DFT results

cubic NbMnRh6 (space group #225) by DFT (PBE) -> total spin moment 2.51 μB/formula unit
MnTa3O6 (space group Immm) by DFT (r2SCAN) -> magnetic moment 0.00 μB/formula unit
monoclinic Sc5NCl8 (space group #12) by DFT (r2SCAN) -> M_tot 0.22 μB per formula unit
orthorhombic Ba2LaCo3O7 (space group #47) by vdW-DF2 (remark: another spin order may be lower) -> total spin moment per formula unit 7.37 μB